Simulation summary

K₂ThP₂ (P3̄m1) by r2SCAN+rVV10 -> net magnetic moment 0.00 μB per atom
ScBiSe₂Te, isolated sheet by LDA -> lowest optical phonon at the zone centre (negative if imaginary) 47.56 cm⁻¹
BaAlGeH (P3m1), under biaxial strain of +2% in the (0001) plane, other dimensions fixed by BLYP -> energy relative to the unstrained cell 6.644 meV/atom, mean in-plane stress, positive in tension 2.171 GPa
cubic BAs (F-43m), -1.2% biaxial strain in the (111) plane by GFN1-xTB (tight binding) -> hole mass (harmonic mean over directions) 0.204 m_e, energy relative to the unstrained cell 4.852 meV/atom, mean in-plane stress, positive in tension -5.082 GPa
CaCu5-type YCu₅ (P6/mmm) by r2SCAN -> density of states within about 0.2 eV of the Fermi level 0.481 states/eV per atom
hexagonal WC by SevenNet-0 (machine-learned potential) -> lowest optical phonon at the zone centre (negative if imaginary) 402.2 cm⁻¹
CsRbI₂ (R3̄m) by r2SCAN -> density 3.58 g/cm³, energy above competing phases 5 meV/atom, cohesive energy 2.73 eV/atom
HfNBr (Pmmn) by r2SCAN+D4 (remark: without LO-TO splitting) -> highest zone-center phonon frequency 687 cm⁻¹
A15 Nb₃Ga (Pm3̄n), neutral gallium monovacancy (V_Ga), 32-atom supercell by r2SCAN -> mean outward shift of the defect site's first shell of neighbours -0.015 Å, largest shift of a host atom 0.143 Å
Ir6Sn4GeB2 (Amm2) by r2SCAN -> density 13.70 g/cm³, energy above competing phases 19 meV/atom, cohesive energy 5.83 eV/atom, states at Fermi level 0.19 per eV per atom
Cu₄BS₃ (R3̄) by HSE06 -> volume 15.8 Å³ per atom
LuPt₂ (Fd3̄m) by r2SCAN -> bulk modulus 189 GPa